Computed values

## Cu3BS4 (P-43m)
r2SCAN, from the optical spectrum results
plasma energy of the free electrons: 3.13 eV

## Rb11Ag3O5 (R-3m)
r2SCAN+rVV10, from the optical spectrum results
plasma energy of the free electrons: 2.53 eV